Calculated properties

With r2SCAN, we obtain for GdMgCu in No. 189 a mean atoms-in-molecules (AIM) basin volume for Gd of 21.5 Å3, a mean atoms-in-molecules (AIM) basin volume for Mg of 9.2 Å3 and a mean atoms-in-molecules (AIM) basin volume for Cu of 34.3 Å3.
Calculations on KTP-type KCr(PO4)F with r2SCAN+U yield a mean atoms-in-molecules (AIM) basin volume for K of 19.7 Å3, a mean atoms-in-molecules (AIM) basin volume for Cr of 7.6 Å3, a mean atoms-in-molecules (AIM) basin volume for P of 2.8 Å3, a mean atoms-in-molecules (AIM) basin volume for O of 15.3 Å3 and a mean atoms-in-molecules (AIM) basin volume for F of 13.0 Å3.
With r2SCAN+rVV10, we obtain for C10H9N3 in No. 2 a mean atoms-in-molecules (AIM) basin volume for C of 9.8 Å3, a mean atoms-in-molecules (AIM) basin volume for H of 6.1 Å3 and a mean atoms-in-molecules (AIM) basin volume for N of 18.6 Å3.
With r2SCAN, we obtain for Na2H2Se in No. 15 a mean atoms-in-molecules (AIM) basin volume for Na of 10.1 Å3, a mean atoms-in-molecules (AIM) basin volume for H of 7.8 Å3 and a mean atoms-in-molecules (AIM) basin volume for Se of 46.1 Å3.
With r2SCAN, we obtain for Nb2FeRu5B2 in No. 127 a mean atoms-in-molecules (AIM) basin volume for Nb of 12.6 Å3, a mean atoms-in-molecules (AIM) basin volume for Fe of 10.5 Å3, a mean atoms-in-molecules (AIM) basin volume for Ru of 15.4 Å3 and a mean atoms-in-molecules (AIM) basin volume for B of 7.2 Å3.
Calculations on NiCu2 in Cmcm with r2SCAN yield a mean atoms-in-molecules (AIM) basin volume for Ni of 11.2 Å3 and a mean atoms-in-molecules (AIM) basin volume for Cu of 11.0 Å3.
Calculations on La3Ni2Cu2Ge2Si2 in No. 71 with r2SCAN yield a mean atoms-in-molecules (AIM) basin volume for La of 21.6 Å3, a mean atoms-in-molecules (AIM) basin volume for Ni of 18.0 Å3, a mean atoms-in-molecules (AIM) basin volume for Cu of 14.6 Å3, a mean atoms-in-molecules (AIM) basin volume for Ge of 23.2 Å3 and a mean atoms-in-molecules (AIM) basin volume for Si of 18.3 Å3.
Calculations on Ni5Cu in P-6m2 with r2SCAN yield a mean atoms-in-molecules (AIM) basin volume for Ni of 10.7 Å3 and a mean atoms-in-molecules (AIM) basin volume for Cu of 10.8 Å3.
With r2SCAN, we obtain for CoIr2 in I4/mmm a mean atoms-in-molecules (AIM) basin volume for Co of 9.7 Å3 and a mean atoms-in-molecules (AIM) basin volume for Ir of 15.0 Å3.
With r2SCAN, we obtain for Mg3Rh3Ge in No. 166 a mean atoms-in-molecules (AIM) basin volume for Mg of 5.7 Å3, a mean atoms-in-molecules (AIM) basin volume for Rh of 25.4 Å3 and a mean atoms-in-molecules (AIM) basin volume for Ge of 18.4 Å3.
Calculations on K2OsO4 in C2/m with r2SCAN yield a mean atoms-in-molecules (AIM) basin volume for K of 19.6 Å3, a mean atoms-in-molecules (AIM) basin volume for Os of 14.8 Å3 and a mean atoms-in-molecules (AIM) basin volume for O of 18.1 Å3.
Calculations on Ni12ZnB5 in No. 71 with r2SCAN yield a mean atoms-in-molecules (AIM) basin volume for Ni of 10.0 Å3, a mean atoms-in-molecules (AIM) basin volume for Zn of 10.3 Å3 and a mean atoms-in-molecules (AIM) basin volume for B of 6.8 Å3.
With r2SCAN+rVV10, we obtain for CeCl3F in No. 12 a mean atoms-in-molecules (AIM) basin volume for Ce of 16.5 Å3, a mean atoms-in-molecules (AIM) basin volume for Cl of 27.6 Å3 and a mean atoms-in-molecules (AIM) basin volume for F of 15.5 Å3.
With r2SCAN+rVV10, we obtain for In2GaAlTe4 in No. 5 a mean atoms-in-molecules (AIM) basin volume for In of 29.7 Å3, a mean atoms-in-molecules (AIM) basin volume for Ga of 18.4 Å3, a mean atoms-in-molecules (AIM) basin volume for Al of 9.1 Å3 and a mean atoms-in-molecules (AIM) basin volume for Te of 43.2 Å3.
With r2SCAN, we obtain for monoclinic InPO4·2H2O a mean atoms-in-molecules (AIM) basin volume for In of 11.5 Å3, a mean atoms-in-molecules (AIM) basin volume for H of 1.6 Å3, a mean atoms-in-molecules (AIM) basin volume for P of 2.8 Å3 and a mean atoms-in-molecules (AIM) basin volume for O of 16.4 Å3.
With r2SCAN+U, we obtain for Na2CaNpO4 in No. 10 a mean atoms-in-molecules (AIM) basin volume for Na of 8.6 Å3, a mean atoms-in-molecules (AIM) basin volume for Ca of 11.7 Å3, a mean atoms-in-molecules (AIM) basin volume for Np of 16.8 Å3 and a mean atoms-in-molecules (AIM) basin volume for O of 16.9 Å3.